{"compound": "BaRb₂Br₄", "space_group": "I4̄2d, no. 122", "method": "a model fitted to full electron-phonon transport (PBEsol, on bands fitted to HSE06's, with spin-orbit coupling)", "best power factor with holes, as a mean over directions, by a model fitted to full matrix elements [μW/(cm K²)]": 0.7}
{"compound": "Pr₄NS₃Cl₃ (101̄0) surface", "space_group": "P6₃mc, no. 186", "system": "S-terminated, with 2 Cl beneath, from the bulk band edges", "method": "HSE06 hybrid DFT", "remark": "4f levels left out", "surface ionization energy [eV]": 6.5}